First-principles data

Task: estimate the PBEsol result for Ga₄BP₅ in I4̄.
Answer: static refractive index n(0) averaged over directions 3.321

Task: estimate the PBEsol result for Sr3SeTe2 in P-3m1.
Answer: static refractive index n(0) averaged over directions 2.450 and refractive index difference ne − no -0.007